When LaGaOS2 in Pbcm is calculated with DFT (r2SCAN), the shear modulus is 39.7 GPa, the E-modulus is 103 GPa, the Poisson ratio is 0.30, the mass per unit volume is 5.16 g/cc, the B is 84.6 GPa and the universal anisotropy index A^U is 0.75.
When ordered MgTe<sub>0.8</sub>S<sub>0.2</sub> in I-4m2 (at 300 K) is calculated with r2SCAN+rVV10, the median heat-carrier MFP is 86 nm, the median v<sub>g</sub> of heat-carrying phonons is 1.9 km/s and the median phonon lifetime (heat-carrying modes) is 44 ps.
We ran BEEF-vdW on ordered HgS<sub>0.25</sub>Se<sub>0.25</sub>Te<sub>0.5</sub> in I-42m (+1.2% uniaxial strain along [110]) (remark: without LO-TO splitting) and found that its top zone-centre optical mode is 200 cm-1.
When Ra<sub>3</sub>CoTa<sub>2</sub>O<sub>9</sub> in P-3m1 is calculated with r2SCAN+U, the m<sub>e</sub>* is 1.70 m_e.
We ran DFT (r2SCAN) on K<sub>2</sub>UPuN<sub>4</sub> in P2/m and found that its electron effective mass m<sub>n</sub>* (density of states) is 9.4 m_e, its effective density of states for electrons at T = 300 K is 7.3e+20 cm⁻³, its energy offset of the next same-spin conduction band is 0.00 eV, its energy separation to the opposite-spin conduction band minimum is 0.11 eV, its m<sub>h</sub> is 4.4 m_e and its m<sub>dh</sub>* is 3.8 m_e.
We ran DFT (r2SCAN) on NaBa2ReN4 in P21/m and found that its mean Bader charge on sodium atoms is 0.85 e, its mean Bader charge on barium atoms is 1.46 e, its mean Bader charge on rhenium atoms is 2.17 e and its mean Bader charge on nitrogen atoms is -1.48 e.
When Mg<sub>2</sub>CdSeS<sub>2</sub> in Cmc2<sub>1</sub> is calculated with self-consistent phonons (a learned potential corrected by r2SCAN+rVV10, on DFT's structure as the potential relaxed it when warm), the lowest temperature of dynamical stability from SCPH with an r2SCAN-corrected MLIP is 0.0 K, the anharmonicity measure σ^A at 300 K without zero-point motion (SCPH, r2SCAN-corrected potential) is 0.23, the SCPH static frequency of the lowest cell-doubling phonon at 300 K with an r2SCAN-corrected MLIP is 39 cm-1, the static SCPH frequency of the lowest zone-center optical mode at 300 K using an r2SCAN-corrected MLIP is 51 cm-1, the static frequency of the softest zone-centre optic mode, when that mode is polar, from SCPH at 300 K using an r²SCAN-corrected interatomic potential is 51 cm-1 and the lowest static phonon frequency in the supercell at 300 K (SCPH, r2SCAN-corrected potential) is 25 cm-1.
When InAl2NP2 in Imm2 is calculated with AM05, the ΔE<sub>f</sub> is -0.5 eV/atom.
We ran WC on Zn<sub>2</sub>Si in Fm-3m and found that its softest optical mode frequency at q = 0 (negative if unstable) is 175.6 cm-1.
We ran DFT (r2SCAN) on PaTcPO in P4/nmm and found that its absorption cross section per particle volume (C<sub>abs</sub>/V) for a small sphere immersed in water, 400 to 700 nm is 20 μm²/μm³ and its absorption cross section per particle volume (C<sub>abs</sub>/V) for a small sphere immersed in water, 700 to 1350 nm is 4.8 μm²/μm³.
When ordered In<sub>0.4</sub>Ga<sub>0.4</sub>Al<sub>0.2</sub>As<sub>0.6</sub>P<sub>0.4</sub> in Cm is calculated with r2SCAN+D3(BJ), the ΔE<sub>f</sub> is -0.4 eV/atom.
We ran DFT (r2SCAN) on Zr<sub>4</sub>Ru<sub>3</sub>Zn in Pmmm and found that its real relative permittivity (n² − k²) at 633 nm is -0.26 and its imaginary permittivity ε″ at 633 nm is 26.
When LuUCu4Si4 in P4/mmm is calculated with DFT (r2SCAN), the ΔE<sub>f</sub> is -0.5 eV/atom.
When La<sub>3</sub>Ni<sub>4</sub>Zn<sub>2</sub> in C2/m is calculated with DFT (r2SCAN), the C<sub>44</sub> is 32.7 GPa, the C<sub>55</sub> is 22.1 GPa, the C<sub>66</sub> is 18.0 GPa, the C<sub>15</sub> is -7.8 GPa, the C<sub>25</sub> is -5.3 GPa and the C<sub>35</sub> is 7.1 GPa.
When the ordered K<sub>0.5</sub>Li<sub>0.5</sub>CuBr<sub>2</sub> (001) surface in I222 (8.3 Å film) is calculated with PBEsol+D3(BJ), the CBM depth below vacuum is 3.1 eV.
When NaCa<sub>2</sub>AlSe<sub>4</sub> in I-42m is calculated with DFT (PBEsol) (remark: without LO-TO splitting), the top zone-centre optical mode is 354 cm-1.
When Th13O14Te12 in P4/nmm is calculated with r2SCAN+rVV10, the mass per unit volume is 9.57 g/cc, the E<sub>compound</sub> − E<sub>competing</sub> phases is 5 meV/atom and the cohesive energy of the solid is 6.94 eV/atom.
When Pt(001) deposited on wurtzite-structured ZnO(10−10) is calculated with r2SCAN+rVV10 (remark: this method failed a lab check: a work of adhesion's change between two substrates), the work of separation is 2.04 J m-2, the work of adhesion (limited to the metal's work of cohesion) is 2.04 J m-2 and the contact angle is 101 deg.
We ran DFT (r2SCAN) on Sc<sub>4</sub>Ag<sub>2</sub>ZnGa in R-3m and found that its 3d-projected local density of states at the Fermi level per eV per scandium atom is 0.89, its 4d-projected local density of states at the Fermi level per eV per silver atom is 0.091, its 3d-projected local density of states at the Fermi level per eV per zinc atom is 0.012, its 4s-projected local density of states at the Fermi level per eV per gallium atom is 0.013 and its 4p-projected local density of states at the Fermi level per eV per gallium atom is 0.43.
We ran DFT (PBEsol) on CaPtGe in P6<sub>3</sub>/mmc and found that its ΔE<sub>f</sub> is -0.9 eV/atom.
When the orthorhombic V<sub>2</sub>B<sub>3</sub>(111)/orthorhombic Ca<sub>2</sub>Ge(001) interface is calculated with r2SCAN+rVV10 (remark: this method failed a lab check: work of separation), the work of separation is 1.91 J m-2.
When FeCoGaGe in P4/mmm (2 + 2 superlattice) is calculated with BEEF-vdW, the net magnetization is 0.1 Bohr magnetons per atom.
When In<sub>4</sub>Cu<sub>4</sub>BiSb<sub>3</sub> in P-43m is calculated with DFT (r2SCAN), the V/N is 23 Å3/atom.
When TeSeO4 in Pmmn is calculated with r2SCAN+rVV10, the E<sub>exf</sub> is 29.5 meV/Å^2, the E<sub>exf</sub> is 111 meV/atom, the IE (monolayer) is 6.83 eV and the 1L electron affinity is 2.73 eV.
We ran DFT (r2SCAN) on Cr2MnAuN in Pmm2 and found that its bulk resistivity times mean free path along the axis where the product is largest is 35.2 ×10⁻¹⁶ Ω m².
When Rh<sub>2</sub>SbO<sub>6</sub> in P4<sub>2</sub>/mnm is calculated with DFT (r2SCAN), the logarithmic volume derivative of the magnetic moment is 0.25 and the B is 241 GPa.
When ordered Mg<sub>0.25</sub>Zn<sub>0.25</sub>Hg<sub>0.5</sub>Se<sub>0.25</sub>Te<sub>0.75</sub> in Pm is calculated with DFT (PBEsol), the configurational energy (Pmm2 ordering taken as zero) is -4.852 meV/atom.
We ran hybrid DFT (HSE06) on Ag<sub>3</sub>MnBr<sub>7</sub> in Cm and found that its theoretical spin-resolved band gap (one channel) is 3.74 eV.
We ran DFT (r2SCAN) on Y<sub>2</sub>RhAl<sub>3</sub> in P6<sub>3</sub>/mmc and found that its mean Bader charge on yttrium atoms is 1.50 e, its mean Bader charge on rhodium atoms is -3.06 e and its mean Bader charge on aluminum atoms is 0.02 e.
When TlIn<sub>2</sub>PuCl<sub>6</sub> in P2<sub>1</sub>/c is calculated with r2SCAN+U, the electric field gradient V<sub>zz</sub> at Tl is 5.67 ×10²¹ V/m², the EFG asymmetry parameter η at the Tl site is 0.91, the electric field gradient V<sub>zz</sub> at In is -1.23 ×10²¹ V/m², the EFG asymmetry parameter η at the In site is 0.52, the magnitude of e²qQ/h at the In site is 23.0 MHz and the frequency of the uppermost In NQR line is 3.75 MHz.
We ran r2SCAN+U on AcGeMoO<sub>6</sub> in P312 and found that its energy above the convex hull is 35 meV/atom, its mass per unit volume is 6.63 g/cc and its heat of formation with spin-orbit effects included is -2.546 eV/atom.
When V5W(PO4)6 in P1 is calculated with hybrid DFT (HSE06), the theoretical band gap is 1.6 eV.